Calculated properties

| Formula | Symmetry | Case | Functional | Remark | Result |
|---|---|---|---|---|---|
| Cu4Ge2SSe5 | P1 | - | SevenNet-0+D3(BJ) (machine-learned potential) | - | isotropic shear modulus μ (Hill approximation) 14.74 GPa; Young's modulus (Voigt–Reuss–Hill average) 41.33 GPa; maximum phonon frequency at Γ (simulation cell) 298.0 1/cm; excess enthalpy over a mechanical mixture of Cc Cu2GeSe3 and Cc Cu2GeS3 8.686 meV per atom; Poisson's ratio from the Hill-averaged bulk and shear moduli 0.402; isotropic aggregate VP 4.029 km s⁻¹ |
| Se0.51S0.26Sb0.23 glass | - | - | r2SCAN+rVV10 | a learned potential made the glass; its conductivities tend to be high | Cahill-Pohl minimum thermal conductivity at room temperature 0.25 W/m-K; high-T Cahill-Watson-Pohl minimum thermal conductivity 0.26 W/m-K; vL 2.18 km s⁻¹; S-wave velocity 1.14 km s⁻¹ |
| C24H26N4O4 | P-1 | - | r2SCAN+rVV10 | - | avg. Bader charge (C) 0.28 e; avg. Bader charge (H) 0.03 e; avg. Bader charge (O) -1.14 e; avg. Bader charge (N) -0.73 e |
| Hf2MnSe6Tl2 | C2/m | - | r2SCAN+rVV10 | - | cell volume per atom 27.0 A^3/atom |
| FeK4Se4 | P4_2/nmc | - | r2SCAN+rVV10 | - | Vzz at the K nucleus 1.11 ×10²¹ V/m²; ηQ(K) 0.38; abs(CQ) for K 1.61 MHz; highest-frequency K NQR line 0.825 MHz; Vzz at the Fe nucleus 1.41 ×10²¹ V/m²; ηQ(Fe) 0.00 |
| AsCdPSi | I2_12_12_1 | P monovacancy, at the chemical potential limit most favorable to the defect | r2SCAN with HSE06 band edges | further charges may be stable | formation energy at the VBM for charge state -3 7.21 eV |
| BiCu3S4 | P-43m | - | SOGGA | - | lowest optical-branch frequency at the BZ center (negative for an imaginary mode) 46.93 1/cm |
| GeHf2Te2 | P6_3/mmc | - | r2SCAN+D4 | - | sliding barrier ΔE_slide 3.14 meV/Å²; sliding energy barrier (higher value if there are two interlayer gaps) 3.14 meV/Å² |